C6H18Si2Se [C2/c] / PET-MAD-S 1.6+D3(BJ) (machine-learned potential) / cell volume V: 1092 Å³ / number of atoms in the cell: 108
LuCaLiF₆ [P3] / r2SCAN meta-GGA / unit cell volume (Z = 1): 100.4 Å³ / volume per atom: 11.16 Å³
NbSiC₂ [P3m1] / GGA-PBE / conventional cell volume: 99.26 Å³ / number of atoms in the cell: 8
Bi₂MnMgCs [P4₂/mmc] / r2SCAN meta-GGA / unit cell volume: 349.9 Å³ / number of atoms in the cell: 10
ZnCa₃O₄ [I4/mmm] / GGA-PBEsol / cell volume: 201.4 Å³ / number of atoms in the cell: 16
barium zinc divanadate (BaZnV₂O₇) [P2₁/c] / r2SCAN meta-GGA / unit cell volume (Z = 4): 625.2 Å³
Ga₅Cu₂Ti₅ [C2/m] / r2SCAN meta-GGA / unit cell volume (24 atoms): 364.8 Å³
SiGe₃ [P6̄m2] / PET-OMat-S (machine-learned potential) / unit-cell volume: 183.3 Å³ / number of formula units Z: 2
Pd₄Se [Fdd2] / GGA-PBEsol / unit cell volume (40 atoms): 614.7 Å³
Cd3ZnS3Se [Pmm2] / r2SCAN meta-GGA / unit-cell volume: 197.2 Å³ / number of formula units Z: 1
HfTa2W3 [P-3m1] / GGA-PBEsol / volume of the unit cell: 101.4 Å³ / number of atoms in the cell: 6
CrNaH₄ [P2₁] / r2SCAN meta-GGA / unit-cell volume (Z = 2): 117.8 Å³ / volume per atom: 9.820 Å³
K2BrI [P4/mmm] / r2SCAN meta-GGA / conventional cell volume (4 atoms): 162.4 Å³ / volume per atom: 40.61 Å³
SnSi₆C₇ [I4̄m2] / GFN1-xTB (tight binding) / unit cell volume (28 atoms): 323.4 Å³
Hf3ZnGa3 [C2/m] / r2SCAN meta-GGA / unit cell volume: 495.0 Å³ / number of formula units Z: 4
GaBAl10N12 [P1] / GGA-PBE / unit cell volume (Z = 1): 246.8 Å³
AlSc₂B₂ [P6̄m2] / r2SCAN meta-GGA / volume of the unit cell: 71.55 Å³ / number of formula units Z: 1 / volume per atom: 14.31 Å³
Sc6Ni2Al [Immm] / r2SCAN meta-GGA / cell volume (Z = 4): 714.2 Å³
Zn₅Au₄Cu₂ [P2/m] / r2SCAN meta-GGA / cell volume V (Z = 1): 168.2 Å³
titanium(II) selenide (TiSe) [Pnma] / optB86b-vdW / unit cell volume (8 atoms): 138.5 Å³
La2PdAuO6 [R-3] / SevenNet-l3i5 (machine-learned potential) / conventional cell volume (hexagonal axes): 421.4 Å³ / number of formula units Z: 3 / volume per atom: 14.05 Å³
Ti₂PtO₆ [P2/m] / r2SCAN meta-GGA / conventional cell volume (Z = 2): 189.7 Å³ / volume per atom: 10.54 Å³
Zr₂ON₂ [Cc] / r2SCAN meta-GGA / unit cell volume: 258.0 Å³ / number of formula units Z: 4
TiZn₂GeO₆ [R3] / optB88-vdW / unit cell volume (hexagonal axes, Z = 3): 307.4 Å³